When In3ZnSc3Si2 (P-62m, no. 189) is calculated with PET-OMAD-S (machine-learned potential), the volume is 19 Å³/atom.
When the (101) surface of Ni4Nb9Ge (I4/mcm, no. 140) (half a plane of Ni termination above half a plane of Nb and Ni) is calculated with DFT-r2SCAN, the work function is 4.1 eV.
When HgCuTlS2 (P2/c, no. 13) is calculated with DFT-HSE06, the calculated least direct gap is 1.64 eV, the calculated band gap with spin-orbit coupling is 0.86 eV and the calculated least direct gap with spin-orbit coupling is 1.57 eV.
When vanadium on the Ti site in pre-perovskite TiPbO3 (I4/m, no. 87) is calculated with DFT-HSE06, the transition level above valence band (+1/0) is 1.72 eV, the transition level below conduction band (+1/0) is 1.79 eV, the transition level above valence band (0/-1) is 2.74 eV and the transition level below conduction band (0/-1) is 0.78 eV.
When Zn2Cu6Ge (Cmcm, no. 63) is calculated with linear response in r2SCAN, the electron-phonon coupling λ in r2SCAN is 0.34.
When ScSiO3 (C2/m, no. 12) is calculated with DFT-r2SCAN, the volume is 12 Å³/atom.
When ZnCd2MgTe4 (I-4, no. 82) is calculated with r2SCAN+rVV10, the bulk modulus is 44 GPa.
We ran DFT-r2SCAN on CsCl-type AgLi (Pm-3m, no. 221) and found that its unscreened plasma energy of free electrons is 7.74 eV, its lowest plasmon is 7.07 eV, its plasmonic quality −ε1/ε2 at 633 nm is 4.0, its sunlight absorbed by an opaque piece is 11 %, its daylight through a 10 nm film is 43 % and its mean interband ε2 from 800 to 2500 nm is 25.